At the HSE06 level, rhombohedral K<sub>4</sub>NiF<sub>6</sub> (R-3c) shows a theoretical E<sub>g</sub>^dir of 6.56 eV.
According to r2SCAN+rVV10, rhombohedral MgZnTeSe (R3m) has an average on-site force constant of Mg of 90 N/m, an average on-site force constant of Zn of 93 N/m, an average on-site force constant of Te of 121 N/m and an average on-site force constant of Se of 115 N/m.
According to r2SCAN+rVV10, In2Te3 (Imm2) has a theoretical E<sub>g</sub> of 0.56 eV. In experiments on In2Te3 (sphalerite, high-temperature, F-43m), the band gap is 1.0 eV (298 K, approximate).
According to r2SCAN, brookite (TiO<sub>2</sub>) has an average phonon frequency of the Ti atoms of 294 cm^-1 and an average phonon frequency of the O atoms of 440 cm^-1.
At the r2SCAN level, Cu5GaO4 (P4/mmm) shows a formation enthalpy of -0.60 eV/atom.
At the HSE06+SOC level, electrons in Bi3AlO6 (Cmc21) shows a thermopower at room temperature for a doping level of 1e+18 cm⁻³ of -609 μV/K, a thermopower at room temperature for a doping level of 1e+19 cm⁻³ of -412 μV/K, a thermopower at room temperature for a doping level of 1e+20 cm⁻³ of -218 μV/K and a thermopower at room temperature for a doping level of 1e+21 cm⁻³ of -51 μV/K.
According to HSE06, triclinic FeCl<sub>3</sub>F<sub>4</sub> (P-1) has a magnitude of the largest Fe magnetic moment within atomic spheres of 4.03 Bohr magnetons, a magnitude of the largest Cl magnetic moment within atomic spheres of 0.17 Bohr magnetons and a magnitude of the largest F magnetic moment within atomic spheres of 0.12 Bohr magnetons.
At the r2SCAN level, orthorhombic Pr<sub>2</sub>Al<sub>3</sub>Ge<sub>4</sub> (Cmce) shows a formation enthalpy of -0.49 eV/atom.
According to r2SCAN, the (112) tetragonal MnPt surface (P4/mmm) has a surface energy of 2.07 J/m2.
At the r2SCAN level, TaV2W2 (R-3m) shows a Re(ε) at 633 nm of -1.2 and an Im(ε) at 633 nm of 26.
At the r2SCAN level, hexagonal Ba<sub>2</sub>SrAg<sub>6</sub> (P6/mmm) shows a visible transmittance T<sub>vis</sub> at a film thickness of 10 nm of 40 %, a hyperbolic window width of 0.00 eV and an average interband ε₂ between 800 and 2500 nm of 21.
At the PBEsol level, monoclinic Sr<sub>2</sub>In<sub>2</sub>Sn<sub>3</sub> (C2/m) shows a N(E) within ~0.4 eV of E<sub>F</sub> of 0.406 states/eV per atom.
At the r2SCAN+rVV10 level, BaIn2P2 (P21/m) shows an average phonon frequency of the Ba atoms of 81 cm^-1, an average phonon frequency of the In atoms of 115 cm^-1 and an average phonon frequency of the P atoms of 243 cm^-1.
At the r2SCAN+rVV10 level, non-crystalline Ge<sub>3</sub>PSe<sub>6</sub> (remark: a learned potential made the glass) shows a harmonic heat capacity at 100 K of 0.221 J g⁻¹ K⁻¹, a harmonic heat capacity at 150 K of 0.271 J g⁻¹ K⁻¹, a harmonic heat capacity at 200 K of 0.298 J g⁻¹ K⁻¹, a harmonic heat capacity at 250 K of 0.313 J g⁻¹ K⁻¹, a harmonic heat capacity at room temperature of 0.322 J g⁻¹ K⁻¹ and a harmonic heat capacity at 400 K of 0.331 J g⁻¹ K⁻¹.
At the GFN1-xTB (tight binding) level, rhombohedral In<sub>7</sub>P<sub>5</sub>As<sub>2</sub> (R3m) shows a V/N of 27.0 A^3/atom.
At the HSE06 level, trigonal AlMoO<sub>3</sub> (P-31m) shows a theoretical E<sub>g</sub>^dir of 2.65 eV.
At the r2SCAN level, La4As2O4S5 (P1) shows an n-type DOS effective mass of 4.6 m_0, an effective conduction band density of states (300 K) of 2.5e+20 per cm³, an energy of the next conduction band above the lowest one of 0.17 eV, a valence-band hole effective mass of 3.5 m_0, a hole DOS mass m<sub>dh</sub> of 5.7 m_0 and an effective valence band density of states (300 K) of 3.4e+20 per cm³.
At the r2SCAN level, orthorhombic Mg<sub>2</sub>Al<sub>4</sub>Si<sub>5</sub>O<sub>18</sub> (Cccm) (at a temperature of 300 K) shows a phonon frequency at which cumulative κ<sub>lat</sub> reaches 50% of the total of 65 cm^-1 and a phonon frequency at which cumulative κ<sub>lat</sub> reaches 90% of the total of 204 cm^-1.
According to r2SCAN, a palladium-on-lithium substitution in hexagonal LiBa<sub>2</sub>AgP<sub>2</sub> (P-6m2) (1 of 4 replaced) (remark: doubtful) has a total spin moment m<sub>s</sub> of the cell of 0.336 Bohr magnetons and a largest local spin magnetic moment μ<sub>spin</sub> of 0.098 Bohr magnetons.
According to PET-MAD-S 1.6 (machine-learned potential), monoclinic Ti<sub>2</sub>MoSi<sub>2</sub> (C2/m) (remark: doubtful: it relaxed to a cell whose proportions differ from the given one's by over 8%) has a lowest ω<sub>opt</sub>(Γ) (< 0 if imaginary) of 129.2 cm^-1.
According to PBEsol, trigonal Ti<sub>2</sub>WC<sub>2</sub>Si (P3m1) (remark: without LO-TO splitting) has a highest phonon wavenumber at q = 0 (without LO–TO splitting) of 690 cm^-1.
At the r2SCAN+rVV10 level, the (001) tetragonal Cs<sub>2</sub>LiScAs<sub>2</sub> surface (P-4m2) shows a surface IP of 1.45 eV.
According to r2SCAN, triclinic AgH<sub>3</sub>C<sub>5</sub>O<sub>3</sub>S (P-1) (at a temperature of 300 K) has a median speed of heat-carrying phonons along the highest-κ direction of 1.5 km s⁻¹.
At the r2SCAN level, Ti5Co4Ga (P4/mmm) shows an absorptive part of the interband relative permittivity at 0.5 eV of 82, an absorptive part of the interband relative permittivity at 0.75 eV of 32, an absorptive part of the interband relative permittivity at 1 eV of 20, an absorptive part of the interband relative permittivity at 1.25 eV of 17, an absorptive part of the interband relative permittivity at 1.5 eV of 17 and an absorptive part of the interband relative permittivity at 2 eV of 20.
According to r2SCAN+U, monoclinic Bi<sub>2</sub>NiTiO<sub>6</sub> (P2<sub>1</sub>/c) has a closest Ti–O contact distance of 1.98 Å, a closest Ni–O contact distance of 2.08 Å and a closest Bi–O contact distance of 2.27 Å.
At the r2SCAN level, the (111) surface of RuRhGa2 (Fm-3m) (ending in Rh over Ga and, on the other side, ending in Ga over Ru) shows an average surface energy of the two slab faces of 2.28 J/m2 and an average of the principal surface stresses (mean of both faces, tension positive) of 2.2 N/m.
According to r2SCAN+SOC, electrons in PtCr2O8 (C2/m) (remark: The undoped crystal's own electrons and holes change the coefficient by 10 μV/K or more up to 10¹⁹ per cm³ at 900 K, and the second set's often at heavier doping and lower temperature too. Those values hang on the gap, and on giving electrons and holes the same relaxation time. r2SCAN usually makes a gap too narrow. HSE06 gives these bands a gap of 2.12 eV) has a thermopower at 600 K for a doping level of 1e+18 cm⁻³ of -698 μV/K, a thermopower at 600 K for a doping level of 1e+19 cm⁻³ of -502 μV/K, a thermopower at 600 K for a doping level of 1e+20 cm⁻³ of -306 μV/K and a thermopower at 600 K for a doping level of 1e+21 cm⁻³ of -129 μV/K.
According to r2SCAN and r2SCAN+rVV10, orthorhombic C<sub>6</sub>H<sub>8</sub>BKN<sub>4</sub> (Cmc2<sub>1</sub>) (remark: signs depend on the cell's orientation) has a lattice contribution to the linear electro-optic coefficient r<sub>33</sub> of -1.60 pm/V, a lattice contribution to the linear electro-optic coefficient r<sub>23</sub> of 0.38 pm/V, a lattice contribution to the linear electro-optic coefficient r<sub>42</sub> of 0.37 pm/V, a lattice contribution to the linear electro-optic coefficient r<sub>13</sub> of 0.16 pm/V and a lattice contribution to the linear electro-optic coefficient r<sub>51</sub> of -0.13 pm/V.
At the GW (G₀W₀@r2SCAN) level, tetragonal CaO<sub>2</sub> (I4/mmm) shows a theoretical E<sub>g</sub>^dir of 6.57 eV, a renormalisation factor Z at the valence-band maximum of 0.78 and a CBM quasiparticle weight Z of 0.81.
At the BLYP+D3(BJ) level, orthorhombic Cu<sub>2</sub>InBSe<sub>4</sub> (Aem2) (remark: doubtful: it includes the strain energy of another functional's geometry) shows a formation enthalpy of -0.15 eV/atom.
According to r2SCAN, hexagonal Zr<sub>6</sub>NiSn<sub>2</sub>H<sub>10</sub> (P-62c) has an avg. Bader vol. (Zr) of 14.4 Å3, an avg. Bader vol. (Ni) of 12.0 Å3, an avg. Bader vol. (Sn) of 28.2 Å3 and an avg. Bader vol. (H) of 5.5 Å3.
According to r2SCAN, hexagonal Ca<sub>2</sub>Co<sub>12</sub>Si<sub>7</sub> (P-6) has a closest Co–Si contact distance of 2.17 Å and a closest Ca–Si contact distance of 2.93 Å.